First-principles data

lead tin sulfide (Pb2SnS3) in Pmmn
functional: SevenNet-0 (machine-learned potential)
unit cell volume (Z = 2): 322.2 Å³
volume per atom: 26.85 Å³